Calculated properties

Crystal; Symmetry; Method; Calculated energy gap [eV]
SnCoZr; P-62m; r2SCAN meta-GGA; 0.0
Cd₄OF₆; P4₂/nmc; GW (G₀W₀@r²SCAN); 4.6
Rb2KAg3As2; R-3m; HSE06 hybrid DFT; 1.9
PbS₂; P-3m1; r2SCAN meta-GGA; 0.7